When TiNb2O6 in C2 is calculated with r2SCAN+U, the elastic modulus c44 is 100 GPa, the elastic modulus c55 is 92.2 GPa, the elastic modulus c66 is 93.9 GPa, the elastic modulus c15 is -4.8 GPa, the elastic modulus c25 is -24.4 GPa and the elastic modulus c35 is 2.0 GPa. When Zr2TaMo3 in R-3m is calculated with r²SCAN, the elastic modulus c11 is 280 GPa, the elastic modulus c12 is 150 GPa, the elastic modulus c13 is 135 GPa, the elastic modulus c33 is 286 GPa, the elastic modulus c44 is 58.3 GPa and the elastic modulus c14 is 3.4 GPa. When LaScS3 in Pnma is calculated with r²SCAN, the elastic modulus c44 is 52.1 GPa, the elastic modulus c55 is 39.3 GPa and the elastic modulus c66 is 58.3 GPa. When Ti3Ta3N in Fd-3m is calculated with r²SCAN, the elastic modulus c11 is 249 GPa, the elastic modulus c12 is 133 GPa and the elastic modulus c44 is 47.8 GPa. When LiZnBO3 in P-1 is calculated with r²SCAN, the elastic modulus c24 is 34.4 GPa, the elastic modulus c25 is -2.9 GPa, the elastic modulus c26 is -6.5 GPa, the elastic modulus c34 is 51.4 GPa, the elastic modulus c35 is 4.8 GPa and the elastic modulus c36 is -7.1 GPa. When Ti2SnN in P63/mmc is calculated with r²SCAN, the elastic modulus c11 is 229 GPa, the elastic modulus c12 is 78.8 GPa, the elastic modulus c13 is 94.9 GPa, the elastic modulus c33 is 279 GPa and the elastic modulus c44 is 87.2 GPa. We ran r²SCAN on La8RuAl2 in C2/m and found that its elastic modulus c46 is 4.5 GPa. We ran r2SCAN+rVV10 on Cd2(C4O4)(OH)2 in Pbca and found that its elastic modulus c44 is 25.9 GPa, its elastic modulus c55 is 22.1 GPa and its elastic modulus c66 is 35.2 GPa.